Calculated properties

At the r2SCAN+rVV10 level, BaCuSnAs2 (No. 12) shows a volume of 25 Å³/atom. At the r2SCAN+U level, Sr2VO4 (No. 14) shows a mean spins with what they induce (V) of 1 μB. At the r²SCAN level, Mg2Rh4InGe (P4/mmm) shows an elastic constant (C11) of 288 GPa, an elastic constant (C12) of 97.4 GPa, an elastic constant (C13) of 118 GPa, an elastic constant (C33) of 266 GPa, an elastic constant (C44) of 93.6 GPa and an elastic constant (C66) of 79.9 GPa. At the optB86b-vdW level, CuSi2 (Cmce) shows an energy of formation of 0.2 eV/atom. At the rev-vdW-DF2 level, In3Te4 (No. 166) shows a volume of 31 Å³/atom. At the PBE level, rock-salt ytterbium arsenide shows an energy of formation of -1.1 eV/atom. When it is measured, the formation enthalpy is -61.8 kcal/mol (NaCl structure). At the r²SCAN level, Ta2Ga2Al (No. 15) shows an electrons per atom (filled shells, Ta 5d) of 4.2, a band centre from the Fermi level (filled shells, Ta 5d) of -2.68 eV, an electrons per atom (filled shells, Ga 4s) of 0.9, a band centre from the Fermi level (filled shells, Ga 4s) of -8.02 eV, an electrons per atom (filled shells, Ga 4p) of 2.3 and a band centre from the Fermi level (filled shells, Ga 4p) of -4.32 eV. At the r²SCAN level, Sr8Cr3N8 (No. 12) shows a bulk over shear modulus of 1.79, a longitudinal sound speed of 4.99 km/s, a transverse sound speed of 2.82 km/s, a mean sound speed of 3.14 km/s, a Debye temperature of 348 K and a minimum lattice thermal conductivity of 0.82 W/(m K).